Calculated properties

## Sr4Zn3Ga (Pmm2, no. 25)
r²SCAN results
single-crystal elastic constant C11: 62.9 GPa
single-crystal elastic constant C12: 17.2 GPa
single-crystal elastic constant C13: 16.2 GPa
single-crystal elastic constant C22: 41.8 GPa
single-crystal elastic constant C23: 25.2 GPa
single-crystal elastic constant C33: 37.0 GPa

## TiPtSi (Pnma, no. 62)
r²SCAN results
single-crystal elastic constant C11: 306 GPa
single-crystal elastic constant C12: 147 GPa
single-crystal elastic constant C13: 129 GPa
single-crystal elastic constant C22: 307 GPa
single-crystal elastic constant C23: 150 GPa
single-crystal elastic constant C33: 381 GPa

## Ca2V3O8 (P63, no. 173)
r2SCAN+U results
single-crystal elastic constant C11: 186 GPa
single-crystal elastic constant C12: 122 GPa
single-crystal elastic constant C13: 83.1 GPa
single-crystal elastic constant C33: 175 GPa
single-crystal elastic constant C44: 17.2 GPa

## ZnAl14Si (Amm2, no. 38)
r²SCAN results
single-crystal elastic constant C11: 143 GPa
single-crystal elastic constant C12: 63.9 GPa
single-crystal elastic constant C13: 61.9 GPa
single-crystal elastic constant C22: 142 GPa
single-crystal elastic constant C23: 69.7 GPa
single-crystal elastic constant C33: 136 GPa

## triclinic cobalt metavanadate
r2SCAN+U results
single-crystal elastic constant C11: 174 GPa
single-crystal elastic constant C12: 66.8 GPa
single-crystal elastic constant C13: 62.3 GPa
single-crystal elastic constant C22: 191 GPa
single-crystal elastic constant C23: 67.0 GPa
single-crystal elastic constant C33: 179 GPa

## Rh3Zn7 (C2/m)
r²SCAN results
single-crystal elastic constant C44: 84.6 GPa
single-crystal elastic constant C55: 39.5 GPa
single-crystal elastic constant C66: 89.2 GPa
single-crystal elastic constant C15: 14.7 GPa
single-crystal elastic constant C25: -7.9 GPa
single-crystal elastic constant C35: -21.7 GPa

## Y4CSb2 (I4/mmm)
r2SCAN+rVV10 results
single-crystal elastic constant C11: 148 GPa
single-crystal elastic constant C12: 16.5 GPa
single-crystal elastic constant C13: 50.4 GPa
single-crystal elastic constant C33: 151 GPa
single-crystal elastic constant C44: 20.8 GPa
single-crystal elastic constant C66: 46.7 GPa

## Ca2LaRh (Cmcm, no. 63)
r²SCAN results
single-crystal elastic constant C44: 12.4 GPa
single-crystal elastic constant C55: 16.6 GPa
single-crystal elastic constant C66: 15.3 GPa

## Ba6AuN (P-31m, no. 162)
r2SCAN+rVV10 results
remark: elastically unstable
single-crystal elastic constant C11: 21.4 GPa
single-crystal elastic constant C12: 5.7 GPa
single-crystal elastic constant C13: 6.1 GPa
single-crystal elastic constant C33: 31.2 GPa
single-crystal elastic constant C44: 0.4 GPa
single-crystal elastic constant C15: 3.0 GPa

## CaPtSi2 (Cmcm, no. 63)
r²SCAN results
single-crystal elastic constant C11: 146 GPa
single-crystal elastic constant C12: 75.5 GPa
single-crystal elastic constant C13: 61.4 GPa
single-crystal elastic constant C22: 192 GPa
single-crystal elastic constant C23: 107 GPa
single-crystal elastic constant C33: 161 GPa

## P2Te2O9 (Cc, no. 9)
r²SCAN results
single-crystal elastic constant C46: 6.5 GPa

## SrPdAgSi2 (I-4m2, no. 119)
r²SCAN results
single-crystal elastic constant C11: 155 GPa
single-crystal elastic constant C12: 47.2 GPa
single-crystal elastic constant C13: 73.0 GPa
single-crystal elastic constant C33: 156 GPa
single-crystal elastic constant C44: 55.0 GPa
single-crystal elastic constant C66: 38.0 GPa